Simulation summary

| Crystal | Space group | Case | Theory | Remark | Result |
|---|---|---|---|---|---|
| tetragonal Zr10MoBi5 | No. 97 | - | r2SCAN | - | electrons per atom (filled shells, Zr 4d) 3.2; band centre from the Fermi level (filled shells, Zr 4d) -1.63 eV; electrons per atom (filled shells, Mo 4d) 5.3; band centre from the Fermi level (filled shells, Mo 4d) -1.90 eV; electrons per atom (filled shells, Bi 6s) 1.6; band centre from the Fermi level (filled shells, Bi 6s) -11.79 eV |
| monoclinic ZnVO(PO4) | No. 15 | - | HSE06 | - | theoretical least direct gap 2.83 eV |
| MgHg2Zn3Te6 | Pmm2 | at 2 GPa | HSE06 | - | theoretical smallest direct gap 1.474 eV; hole mass (harmonic mean over directions) 0.235 m_e |
| orthorhombic Tl2YNpO8 | No. 65 | - | HSE06 | - | theoretical band gap 2.11 eV |
| orthorhombic Ba2VN3 | No. 64 | vanadium interstitial | r2SCAN with HSE06 band edges | further charges may be stable | unpaired electrons (charge +5) 0.00; unpaired electrons (charge +2) 3 |
| rhombohedral LaCuF6 | No. 148 | - | r2SCAN | - | electron mass (in the ab plane) 38 m_e |
| monoclinic ScTi3Mn8 | No. 8 | - | r2SCAN | - | density 5.83 g/cm³ |
| tetragonal LiAgAlGaS4 | No. 82 | - | PBEsol | - | bulk modulus 58 GPa |
| monoclinic Ag2ZnGeSe2Te2 | No. 5 | - | HSE06 | - | formation energy -0.33 eV per atom |
| triclinic HfW4O12 | No. 2 | - | r2SCAN+U | - | largest atomic moment 0.41 μB; magnetisation 0.00 T; lead of parallel spins over the best other order -13.2 meV per magnetic atom |
| Fm-3m Au(110) on Cc Cu2SiS3(010) | - | - | r2SCAN+rVV10 | - | shortest distance across 2.34 Å; interface dipole -0.170 eV |
| La4PdPt2 | C2/m | - | r2SCAN | - | electrons per atom (filled shells, La 5d) 2.0; band centre from the Fermi level (filled shells, La 5d) -2.20 eV; electrons per atom (filled shells, La 4f) 0.2; band centre from the Fermi level (filled shells, La 4f) -2.52 eV; electrons per atom (filled shells, Pd 4d) 9.2; band centre from the Fermi level (filled shells, Pd 4d) -3.39 eV |